First-principles data

We ran HSE06 on the (001) face of SrAgSF (space group P4/nmm, tetragonal) (top layer a half layer of Ag, then S, from the bulk band edges) and found that its surface IP is 5.7 eV. We ran r²SCAN on the (001) face of VCoSi (space group Pnma, orthorhombic) (top layer V, then Si, from the bulk band edges) and found that its surface IP is 4.0 eV. When the (010) face of Sr₂P₄O₁₂·6H₂O (space group P1̄, triclinic) is calculated with r2SCAN+rVV10, the surface IP is 7.1 eV. When the (0001) face of Ba₃MnSn₂O₉ (space group P3̄m1, trigonal) (top layer Sn, then BaO₃, from the bulk band edges) is calculated with r2SCAN+U, the surface IP is 5.7 eV. We ran HSE06 on the (001) face of Sr₂SnGeTe₄ (space group P2/m, monoclinic) (top layer a half layer of SnGe, then 2 Te, from the bulk band edges) and found that its surface IP is 4.9 eV. When the (100) face of BeCd₂SeTe₂ (space group Imm2, orthorhombic) (d_slab = 8.4 Å) is calculated with TASK, the surface IP is 5.4 eV. When the (110) face of SrNb₈O₁₄ (space group Pbam, orthorhombic) (top layer a half layer of Sr₂O₂, then Nb, from the bulk band edges) is calculated with HSE06, the surface IP is 4.3 eV. When the (100) face of Ba₃SnP₃ (space group P2₁/c, monoclinic) (top layer a half layer of Ba, then P, from the bulk band edges) is calculated with HSE06, the surface IP is 2.2 eV. We ran r2SCAN+U on the (101̄1) face of 2H-copper(I) chromite (top layer a half layer of Cr, then O, from the bulk band edges) and found that its surface IP is 4.3 eV. When a two-dimensional (2D) nanosheet of germanium monotelluride (space group P3m1, trigonal) (N = 2 layers) is calculated with MS0 (remark: doubtful), the surface IP is 5.1 eV. We ran HSE06 on the (010) face of K₁₇Fe₅O₁₆ (space group Cm, monoclinic) (top layer K, then K and O, from the bulk band edges) and found that its surface IP is 2.5 eV. We ran r²SCAN on the (001) surface of Cr2P5O16 (space group P2/c) (ending in O over O and P, from the bulk band edges) and found that its surface IP is 8.3 eV. When the (101̄1) face of lithium niobite (LiNbO₂) (top layer a half layer of Li, then Nb, from the bulk band edges) is calculated with r²SCAN, the surface IP is 3.6 eV. When the (111) face of barium nickel tungstate (space group Fm3̄m, cubic) (top layer a half layer of Ni, then BaO₃, from the bulk band edges) is calculated with HSE06, the surface IP is 5.5 eV. We ran r2SCAN+U on the (100) surface of SrMo3O6(PO4)2 (space group P21/m) (ending in Sr over O, from the bulk band edges) and found that its surface IP is 4.6 eV. When the (100) face of Sr₂Ga₂O₅ (space group Pbca, orthorhombic) is calculated with r²SCAN, the surface IP is 4.9 eV. We ran r²SCAN on the (112) face of CuAu-ordered GaAs₀.₅P₀.₅ (top layer Ga₂AsP, then Ga₂AsP, from the bulk band edges) and found that its surface IP is 5.3 eV. We ran r²SCAN on the (0001) surface of Sr10(PO4)6S (space group P-3) (ending in Sr over 3 O, from the bulk band edges) and found that its surface IP is 4.0 eV. We ran r²SCAN on the (210) surface of Mg4CdTe5 (space group I-4) and found that its surface IP is 6.0 eV. When the (100) surface of HgCd3Te4 (space group P-43m) (ending in Cd (out of HgCd) over 2 Te, from the bulk band edges) is calculated with r2SCAN+rVV10, the surface IP is 5.2 eV. We ran r²SCAN on the (211̄) face of α-Sr₂Cu(BO₃)₂ (top layer O (out of BO₂), then O (out of BO), B (out of BO), BO (out of BO₂) and Sr₂O₂, from the bulk band edges) and found that its surface IP is 4.6 eV. We ran r²SCAN on the (101̄0) face of gadolinium scandium oxide (space group P6₃/mmc, hexagonal) (top layer ScO₂, then Gd₂O₂, from the bulk band edges) and found that its surface IP is 5.7 eV. We ran HSE06 on the (101) surface of Sn2(BF4)F3 (space group Pnma) (ending in 2 F over B, from the bulk band edges) and found that its surface IP is 7.6 eV. We ran HSE06 on the (010) face of ordered MgTe₀.₇₅S₀.₂₅ (space group Pmn2₁, orthorhombic) (top layer Mg₂Te₂, then MgS, from the bulk band edges) and found that its surface IP is 6.5 eV.